Q: What does r2SCAN+rVV10 give for NaGe3N4 (Pbca, orthorhombic)?
A: The bulk modulus is 144 GPa.

Q: What does r²SCAN give for Sc11Nb3O24 (P1)?
A: The bulk modulus is 182 GPa.

Q: What does r²SCAN give for Ca2GaTaO6 (C2/m, monoclinic)?
A: The bulk modulus is 186 GPa.

Q: What does r²SCAN give for Ir2Se3 (R-3c)?
A: The bulk modulus is 150 GPa.

Q: What does r²SCAN give for Rh3IrPt12 (P4/mmm, tetragonal)?
A: The bulk modulus is 258 GPa.

Task: estimate the r²SCAN result for monoclinic Cu2SiS3 (Cc, monoclinic).
Answer: bulk modulus 87 GPa

Q: What does r²SCAN give for Ru3Al2Ge (Cmmm, orthorhombic)?
A: The bulk modulus is 231 GPa.

Q: What does r²SCAN give for Cu2MoO5 (C2/m)?
A: The bulk modulus is 64 GPa.

Q: What does r²SCAN give for Ag5VS4Cl2 (Amm2, orthorhombic)?
A: The bulk modulus is 52 GPa.

Q: What does r²SCAN give for MoB2O6 (C2, monoclinic)?
A: The bulk modulus is 61 GPa.

Q: What does r²SCAN give for NaSb5O8 (P-1, triclinic)?
A: The bulk modulus is 24 GPa.

Task: estimate the r²SCAN result for Ca2NbPt3Ge4 (P-4m2, tetragonal).
Answer: bulk modulus 118 GPa

Task: estimate the r²SCAN result for Ag2PdSn (F-43m, cubic).
Answer: bulk modulus 114 GPa

Task: estimate the rVV10 result for C10F22 (P-1, triclinic).
Answer: bulk modulus 15 GPa

Task: estimate the BEEF-vdW result for Ga2TeSe (P3m1, trigonal).
Answer: bulk modulus 15 GPa

Q: What does r2SCAN+rVV10 give for SrHfO3 (Pnma)?
A: The bulk modulus is 171 GPa.